Computed values

crystal & symmetry & system & method & remark & result \\
\hline
α-AlH$_{6}$Li$_{3}$ & - & n-type conduction & r2SCAN + spin-orbit coupling & - & thermopower at 600 K for a doping level of 1e+18 cm⁻³ -745 μV/K; thermopower at 600 K for a doping level of 1e+19 cm⁻³ -546 μV/K; thermopower at 600 K for a doping level of 1e+20 cm⁻³ -349 μV/K; thermopower at 600 K for a doping level of 1e+21 cm⁻³ -159 μV/K \\
BaLi$_{2}$Si & Pmmn & n-type conduction & HSE06 + spin-orbit coupling & - & thermopower at 600 K for a doping level of 1e+18 cm⁻³ 20 μV/K; thermopower at 600 K for a doping level of 1e+19 cm⁻³ 15 μV/K; thermopower at 600 K for a doping level of 1e+20 cm⁻³ -33 μV/K; thermopower at 600 K for a doping level of 1e+21 cm⁻³ -38 μV/K \\
ScSeS & P-1 & electrons & r2SCAN + spin-orbit coupling & The undoped crystal's own electrons and holes change the coefficient by 10 μV/K or more up to 10¹⁸ per cm³ at 900 K, and the second set's often at heavier doping and lower temperature too. Those values hang on the gap, and on giving electrons and holes the same relaxation time. r2SCAN usually makes a gap too narrow. HSE06 gives these bands a gap of 1.94 eV & thermopower at 600 K for a doping level of 1e+18 cm⁻³ -703 μV/K; thermopower at 600 K for a doping level of 1e+19 cm⁻³ -505 μV/K; thermopower at 600 K for a doping level of 1e+20 cm⁻³ -307 μV/K; thermopower at 600 K for a doping level of 1e+21 cm⁻³ -108 μV/K \\
CsH$_{3}$Li$_{2}$O$_{3}$ & P2$_{1}$/m & n-type conduction & HSE06 + spin-orbit coupling & - & thermopower at 600 K for a doping level of 1e+18 cm⁻³ -496 μV/K; thermopower at 600 K for a doping level of 1e+19 cm⁻³ -300 μV/K; thermopower at 600 K for a doping level of 1e+20 cm⁻³ -126 μV/K \\
YPd2Bi & Fm-3m & holes & HSE06 + spin-orbit coupling & - & thermopower at 600 K for a doping level of 1e+18 cm⁻³ 10 μV/K; thermopower at 600 K for a doping level of 1e+19 cm⁻³ 10 μV/K; thermopower at 600 K for a doping level of 1e+20 cm⁻³ 15 μV/K; thermopower at 600 K for a doping level of 1e+21 cm⁻³ 39 μV/K \\
HfO$_{7}$Si$_{2}$Sn & C2 & n-type conduction & r2SCAN + spin-orbit coupling & - & thermopower at 600 K for a doping level of 1e+18 cm⁻³ -632 μV/K; thermopower at 600 K for a doping level of 1e+19 cm⁻³ -435 μV/K; thermopower at 600 K for a doping level of 1e+20 cm⁻³ -242 μV/K; thermopower at 600 K for a doping level of 1e+21 cm⁻³ -87 μV/K \\
AuF$_{6}$Li & R$\bar{3}$ & n-type conduction & HSE06 + spin-orbit coupling & The electrons are so heavy that they may hop rather than move in bands, which the calculation assumes & thermopower at 600 K for a doping level of 1e+18 cm⁻³ -887 μV/K; thermopower at 600 K for a doping level of 1e+19 cm⁻³ -688 μV/K; thermopower at 600 K for a doping level of 1e+20 cm⁻³ -490 μV/K; thermopower at 600 K for a doping level of 1e+21 cm⁻³ -290 μV/K \\
K$_{6}$MgO$_{4}$ & P6$_{3}$mc & p-type conduction & HSE06 + spin-orbit coupling & - & thermopower at 600 K for a doping level of 1e+18 cm⁻³ 739 μV/K; thermopower at 600 K for a doping level of 1e+19 cm⁻³ 541 μV/K; thermopower at 600 K for a doping level of 1e+20 cm⁻³ 343 μV/K; thermopower at 600 K for a doping level of 1e+21 cm⁻³ 156 μV/K \\